Simulation summary

At the r2SCAN+rVV10 level, a (100) slab of GaBiY2S6 (space group #11) (terminated by Bi over half a plane of S and S, from the bulk band edges) shows a VBM depth below vacuum of 4.29 eV. According to DFT (r2SCAN), a (110) slab of Ga2Ca3N4 (space group #15) (terminated by Ca over N, from the bulk band edges) has a VBM depth below vacuum of 2.89 eV. According to hybrid DFT (HSE06), a (010) slab of MoMgCa2O6 (space group #14) (terminated by O over O, from the bulk band edges) has a VBM depth below vacuum of 7.96 eV. According to r2SCAN+rVV10, a (111) slab of NbTl3Se4 (space group #217) (terminated by Se over Se, from the bulk band edges) has a VBM depth below vacuum of 6.12 eV. At the r2SCAN+U level, a (10-11) slab of CaFe2O7B2 (space group #155) (terminated by half a plane of CaO2 over OB, Fe, O, O, O, Fe, OB and CaO2, from the bulk band edges) shows a VBM depth below vacuum of 5.92 eV. According to hybrid DFT (HSE06), the (001) surface of SmMg2H7 (space group P41212) (ending in H over half a plane of H, Mg and SmH3, from the bulk band edges) (remark: 4f levels left out) has a VBM depth below vacuum of 6.33 eV. According to r2SCAN+U, a (100) slab of WNiDyNaO6 (space group #4) (terminated by O over O, O and Dy, from the bulk band edges) (remark: 4f levels left out) has a VBM depth below vacuum of 6.47 eV. According to hybrid DFT (HSE06), a (110) slab of GaHg2AgS4 (space group #121) (terminated by half a plane of Hg over S, from the bulk band edges) has a VBM depth below vacuum of 6.46 eV. According to hybrid DFT (HSE06), a (0001) slab of Ga2SrSb2O7 (space group #155) (terminated by half a plane of O over Sb, from the bulk band edges) has a VBM depth below vacuum of 7.10 eV. At the DFT (r2SCAN) level, a (01-12) slab of β-strontium carbodiimide shows a VBM depth below vacuum of 4.45 eV. According to DFT (r2SCAN), a (001) slab of Al2GaCu3Se6 (space group #5) (terminated by CuAlSe2 over CuAlSe2 and CuAlSe2, from the bulk band edges) has a VBM depth below vacuum of 5.26 eV. According to hybrid DFT (HSE06), the (11-2) surface of La2Si3O9 (space group C2/m) (ending in O over O and 2 O, from the bulk band edges) has a VBM depth below vacuum of 8.01 eV. According to DFT (r2SCAN), a (100) slab of ordered HgSe0.5Te0.5 (space group #115) (6.7 Å film) has a VBM depth below vacuum of 5.19 eV. At the r2SCAN+rVV10 level, a (100) slab of AlI3Cl6 (space group #15) shows a VBM depth below vacuum of 6.86 eV. At the r2SCAN+rVV10 level, a (210) slab of ordered In0.75Ga0.25Sb (space group #215) (terminated by Sb over 2 In, from the bulk band edges) shows a VBM depth below vacuum of 4.34 eV. According to DFT (r2SCAN), a (150) slab of Bi2OS2 (space group #36) (terminated by half a plane of O2S2 over Bi, from the bulk band edges) has a VBM depth below vacuum of 5.29 eV. At the r2SCAN+rVV10 level, the (0001) surface of Ca2TeCl2 (space group R-3m) shows a VBM depth below vacuum of 5.58 eV. According to DFT (r2SCAN), a (001) slab of Cs2WO4 (caesium tungstate) (space group #62) (terminated by Cs over 2 O, from the bulk band edges) has a VBM depth below vacuum of 5.71 eV. According to DFT (r2SCAN), a (101) slab of In6S7 (hexaindium heptasulfide) (space group #11) (terminated by half a plane of In over S, from the bulk band edges) has a VBM depth below vacuum of 5.04 eV. At the DFT (r2SCAN) level, a (110) slab of Zn2HgMgS4 (space group #121) (terminated by Zn2S2 over MgHgS2, from the bulk band edges) shows a VBM depth below vacuum of 6.44 eV. According to r2SCAN+rVV10, a (111) slab of Cs2GeCl6 (caesium hexachlorogermanate) (space group #225) (terminated by Cs over 3 Cl, from the bulk band edges) has a VBM depth below vacuum of 6.80 eV. According to hybrid DFT (HSE06), a (010) slab of RbZn2HP2O8 (space group #2) (terminated by H over ZnO2, from the bulk band edges) has a VBM depth below vacuum of 7.43 eV. According to r2SCAN+rVV10, a (101) slab of B2SO6 (space group #121) has a VBM depth below vacuum of 8.72 eV. According to DFT (LDA), a (11-20) slab of wurtsalt ZrZnN2 (6.5 Å film) has a VBM depth below vacuum of 4.80 eV. According to hybrid DFT (HSE06), a (100) slab of SnGe2 (space group #74) (8.4 Å film, hydrogen-capped) has a VBM depth below vacuum of 4.70 eV. According to DFT (r2SCAN), a (100) slab of SnCu3Li5Na6Te9 (space group #20) has a VBM depth below vacuum of 3.40 eV. According to hybrid DFT (HSE06), a (010) slab of ferroelectric KDP (monobasic potassium phosphate) (terminated by H over O and O, from the bulk band edges) has a VBM depth below vacuum of 7.77 eV. According to hybrid DFT (HSE06), a (001) slab of C16H36Ag2N4O5 (space group #5) (terminated by H over H, CH, CH (out of CH2) and H, from the bulk band edges) has a VBM depth below vacuum of 5.29 eV. According to hybrid DFT (HSE06), a (110) slab of GaCu2BS4 (space group #82) (terminated by CuBS2 over S, from the bulk band edges) has a VBM depth below vacuum of 6.15 eV. According to DFT (r2SCAN), the (010) surface of TiO(SO4)·H2O (space group P212121) (ending in O over Ti, O, O, O, OSH2, O, O, OSH2, O, O, O, Ti, O, O, Ti, O, O, O and OSH2, from the bulk band edges) has a VBM depth below vacuum of 8.93 eV. At the hybrid DFT (HSE06) level, a (010) slab of RuSbTe (space group #4) (terminated by Sb over Ru, from the bulk band edges) shows a VBM depth below vacuum of 5.44 eV. At the DFT (r2SCAN) level, a (010) slab of Ca2B6O11 (dicalcium hexaborate) (space group #14) (terminated by O over Ca, O and BO, from the bulk band edges) shows a VBM depth below vacuum of 6.82 eV.